Calculated properties

Task: estimate the r²SCAN+rVV10 result for Sc4SnTe3 in No. 139.
Answer: Vzz(Sn) -4.48 ×10²¹ V/m² and quadrupole asymmetry parameter for tin 0.00

Q: What does r²SCAN + SOC give for electron carriers in kaolinite (Al2H4O9Si2)?
A: The absolute Seebeck coefficient S(T = 300 K) at doping level N = 1e+18 cm⁻³ is -401 μV K⁻¹, the absolute Seebeck coefficient S(T = 300 K) at doping level N = 1e+19 cm⁻³ is -210 μV K⁻¹ and the absolute Seebeck coefficient S(T = 300 K) at doping level N = 1e+20 cm⁻³ is -67 μV K⁻¹.

Q: What does r²SCAN+rVV10 give for La3Rb3Se8Zr in No. 166?
A: The energy above the ground-state hull is 31 meV per atom, the cohesive energy Ec is 4.81 eV per atom and the crystallographic density Dx is 4.51 g/cm^3.

Task: estimate the r²SCAN result for the BRh (10-12) surface in No. 194.
Answer: surface energy γ 1.97 J m⁻²

Task: estimate the r²SCAN+rVV10 with HSE06 band edges result for H(i) in beta-GaSe in No. 194.
Answer: zero-phonon transition energy for hole capture by the q = 0 defect 1.12 eV and reorganization energy for hole capture by the q = 0 defect 1.53 eV

Task: estimate the PET-OMat-S (machine-learned potential) result for ordered Hf0.5Zr0.5Re2 in No. 216.
Answer: wavenumber of the lowest-lying optical phonon at the Brillouin zone centre (negative if imaginary) 99.19 1/cm

Task: estimate the DD-RSH-CAM result for Se(i) in ordered CaSe0.2S0.8 in No. 12.
Answer: transition level ε(2+/1+) measured from the VBM 0.67 eV, transition level ε(2+/1+) measured down from the CBM 3.32 eV, transition level ε(1+/0) measured from the VBM 0.76 eV and transition level ε(1+/0) measured down from the CBM 3.24 eV

Q: What does r²SCAN give for the 193Ir Mössbauer spectrum of Fe3IrPt6 in P21/m?
A: The Ir isomer shift relative to Ir metal is -0.30 mm/s.

Task: estimate the HSE06 result for AgBaLaTe3 in No. 11.
Answer: calculated Eg^dir 1.38 eV, calculated band gap with SOC 1.18 eV and calculated minimum vertical band gap in the presence of SOC 1.21 eV

Task: estimate the HSE06 + SOC result for electrons in SrAg4Sb2 in R-3m.
Answer: maximum power factor per unit relaxation time (PF/τ) at room temperature 4.0 ×10¹⁰ W/(m K² s), maximum power factor per unit relaxation time (PF/τ) at 600 K 13 ×10¹⁰ W/(m K² s) and maximum power factor per unit relaxation time (PF/τ) at 900 K 22 ×10¹⁰ W/(m K² s)

Task: estimate the r²SCAN+rVV10 result for Cl6Rb3Y in No. 15.
Answer: density of states effective mass for electrons 2.5 m0, effective density of states at the conduction band edge at room temperature 9.6e+19 cm⁻³, splitting between the lowest and second-lowest conduction bands 0.00 eV, mh 7.4 m0, mdh* 5.8 m0 and effective DOS Nv (T = 300 K) 3.5e+20 cm⁻³

Q: What does r²SCAN+U give for Ca2Mn2O5 in No. 55?
A: The net magnetic moment μ is 0.00 Bohr magnetons per atom.